crystal & symmetry & theory & formation energy [eV/atom] \\
\hline
CsCu3S2 & C2/m, #12 & GGA-PBEsol & -0.51 \\